* Sr2AlSbO6 (space group Fm-3m), holes: HSE06 + SOC peak relaxation-time-normalized power factor at 300 K 30 ×10¹⁰ W/(m K² s), peak relaxation-time-normalized power factor at 600 K 64 ×10¹⁰ W/(m K² s), peak relaxation-time-normalized power factor at 900 K 84 ×10¹⁰ W/(m K² s)
* LiNbF6 (space group R-3), electrons: r²SCAN + SOC (remark: The electrons are so heavy that they may hop rather than move in bands, which the calculation assumes) peak relaxation-time-normalized power factor at 300 K 4.6 ×10¹⁰ W/(m K² s), peak relaxation-time-normalized power factor at 600 K 3.0 ×10¹⁰ W/(m K² s), peak relaxation-time-normalized power factor at 900 K 2.2 ×10¹⁰ W/(m K² s)